| formula | space group | functional | cell volume V (Z = 2) [Å³] | volume per atom [Å³] |
|---|---|---|---|---|
| Hf2TiMoN2 | Amm2 | GGA-PBEsol | 161.5 | 13.46 |